DFT results

With DFT-r2SCAN, we obtain for rhombohedral Ca2LaZn9 intermetallic (R-3m) an elastic constant C11 of 106 GPa, an elastic constant C12 of 45.9 GPa, an elastic constant C13 of 42.2 GPa, an elastic constant C33 of 120 GPa, an elastic constant C44 of 42.1 GPa and an elastic constant C14 of 0.1 GPa.
Calculations on Ba3B6O11F2 (P21) with DFT-r2SCAN yield a F 2p PDOS per atom integrated over occupied states of 5.8 and an occupied F 2p band center relative to the valence band maximum of -2.46 eV.
With r2SCAN+U, we obtain for monoclinic indium chromium fluoride (In2CrF8) (C2/m) a mean Bader charge on indium atoms of 2.23 e, a mean Bader charge on chromium atoms of 1.65 e and a mean Bader charge on fluorine atoms of -0.76 e.
Calculations on Na2BaSrBr6 (R3) with DFT-HSE06 yield a calculated band gap E_g of 5.64 eV.
Calculations on Pd7SbP2 (I4/mmm) with DFT-r2SCAN yield a worst-axis ρ_0λ of 58.9 ×10⁻¹⁶ Ω m².
With DFT-r2SCAN, we obtain for orthorhombic AgC4PN4F2 (Pbcm) a Pugh's ratio B/G of 3.91, a longitudinal acoustic velocity of 2.59 km s⁻¹, a transverse speed of sound of 1.13 km s⁻¹, an average acoustic velocity of 1.28 km s⁻¹, a T_Debye of 145 K and a minimum lattice thermal conductivity κ_min of 0.39 W/(m K).
Calculations on hexagonal rubidium telluride (Rb2Te) (P6_3/mmc) with r2SCAN+rVV10 yield a rigidity modulus of 8.0 GPa, an E-modulus of 20.6 GPa, a Poisson's ratio of 0.29, a crystallographic density D_x of 4.00 g/cm^3, a bulk modulus −V(∂P/∂V) of 15.4 GPa and an A_U of 0.73. As measured, Rb2Te (phase not stated) has a density of 3.62 g/cm³ (pycnometric).
With r2SCAN + spin-orbit coupling, we obtain for p-type transport in chalcopyrite InGaSb2 (remark: The undoped crystal's own electrons and holes change the coefficient by 10 μV/K or more up to 10¹⁸ per cm³ at 300 K, up to 10¹⁹ at 600 K and up to 10¹⁹ at 900 K, and the second set's often at heavier doping and lower temperature too. Those values, of which some even have their sign reversed, hang on the gap, and on giving electrons and holes the same relaxation time. r2SCAN usually makes a gap too narrow. HSE06 gives these bands a gap of 0.39 eV) a max. power factor/τ (Seebeck magnitude ≥ 100 μV/K, T = 600 K) of 12 ×10¹⁰ W/(m K² s) and a max. power factor/τ (Seebeck magnitude ≥ 100 μV/K, T = 900 K) of 27 ×10¹⁰ W/(m K² s).
Calculations on TiTaAlC (P63mc) with DFT-r2SCAN yield an average Bader volume per Ti atom of 10.0 Å3, an average Bader volume per Ta atom of 15.0 Å3, an average Bader volume per Al atom of 19.3 Å3 and an average Bader volume per C atom of 11.8 Å3.
Calculations on tetragonal Fe4Ir intermetallic (I4/m) with DFT-r2SCAN yield a crystallographic density D_x of 11.09 g/cm^3, an energy relative to competing phases of 5 meV/atom, a cohesion energy of 5.29 eV/atom and a D(E_F) of 0.43 per eV per atom.
With DFT-HSE06, we obtain for NaLiCdSnTe4 (I-4) (remark: doubtful: the cell and its end members may not have kept one structure) an excess enthalpy over a mechanical mixture of I-4 Na2CdSnTe4 and I-4 Li2CdSnTe4 of -1.323 meV/atom.
With DFT-r2SCAN, we obtain for monoclinic calcium cobalt rhenium oxide (Ca2CoReO6) (P2_1/c) a hull distance of 0.0 meV/atom, a cohesion energy of 5.69 eV/atom, a crystallographic density D_x of 6.14 g/cm^3 and a ΔH_f (incl. SOC) of -2.338 eV/atom.